Calculated properties

Formula  Symmetry  Functional  Remark  Result
Zn3CdO8 (zinc cadmium oxide)  R-3  r2SCAN+rVV10  -  unit cell volume (hexagonal axes) 366.1 Å³; number of formula units Z 3
MgLi2SnSe4 (magnesium lithium tin selenide)  I-4  r2SCAN50  -  unit cell volume (Z = 2) 403.5 Å³
Li2Sn2O5 (lithium tin oxide)  Ccc2  rigid-ion Morse (force field)  -  unit cell volume (Z = 4) 565.2 Å³
UCd2P2O10  C2/m  DFT-r2SCAN  -  unit cell volume 429.9 Å³; number of atoms in the cell 30
In2AsSb  P-4m2  PET-OMat-S (machine-learned potential)  -  unit cell volume 132.1 Å³; number of formula units Z 1
Hf-Zn-Al compound HfZnAl  Imma  DFT-r2SCAN  -  unit cell volume 198.2 Å³; number of formula units Z 4
TiO2 (titanium oxide)  P6_222  DFT-PBEsol  -  unit cell volume 177.4 Å³; number of formula units Z 3; volume per atom 19.71 Å³
Ta-Ni-Ga compound TaNiGa  P-62m  r2SCAN+rVV10  -  unit cell volume 125.3 Å³; number of atoms in the cell 9; volume per atom 13.93 Å³
CsBeP (cesium beryllium phosphide)  P4/nmm  DFT-PBEsol  -  unit cell volume (6 atoms) 144.1 Å³; volume per atom 24.01 Å³
Bi2Te3 (bismuth telluride)  R-3m  PBE+D3(BJ)  -  unit cell volume (hexagonal axes, 15 atoms) 501.2 Å³
Hg-Pb compound Hg3Pb4  I4/mmm  DFT-r2SCAN  -  unit cell volume 392.8 Å³; number of formula units Z 2
Cs2LuScTe4 (cesium lutetium scandium telluride)  R-3m  SevenNet-0 (machine-learned potential)  -  unit cell volume (hexagonal axes, 24 atoms) 912.5 Å³
Rb4SrU3S12 (rubidium strontium uranium sulfide)  Im-3m  r2SCAN+rVV10  -  unit cell volume (40 atoms) 1146 Å³; volume per atom 28.65 Å³
ordered Sc0.5In0.5N  C2/m  SevenNet-l3i5 (machine-learned potential)  -  unit cell volume (24 atoms) 296.6 Å³
Np-Pd compound NpPd2  Fd-3m  DFT-PBE  -  unit cell volume (Z = 8) 451.9 Å³; volume per atom 18.83 Å³
Sn4HfS4Se6  P3m1  PET-OMat-S+D3(BJ) (machine-learned potential)  -  unit cell volume 364.1 Å³; number of atoms in the cell 15
Pt-Fe-Ni compound PtFe4Ni3  C2  DFT-r2SCAN  -  unit cell volume 191.5 Å³; number of atoms in the cell 16
BaSiO3  P2_12_12_1  DFT-HSE06  -  unit cell volume 323.6 Å³; number of formula units Z 4
BaRh2Sb2 (barium rhodium antimonide)  I4/mmm  TM  -  unit cell volume 240.5 Å³; number of atoms in the cell 10
WCo2Al  Fm-3m  DFT (LDA)  -  unit cell volume 191.8 Å³; number of formula units Z 4
tetragonal BaTiO3  P4mm  rigid-ion Morse (force field)  doubtful  unit cell volume (5 atoms) 64.12 Å³
NbWO4  Cm  PBE+D3(BJ)  -  unit cell volume (12 atoms) 142.7 Å³; volume per atom 11.89 Å³
ordered Cd0.2Mg0.2Zn0.6O  P1  DFT-HSE06  -  unit cell volume 127.5 Å³; number of atoms in the cell 10
HfPtS2Se2  P3m1  rev-vdW-DF2  -  unit cell volume 130.7 Å³; number of atoms in the cell 6; volume per atom 21.79 Å³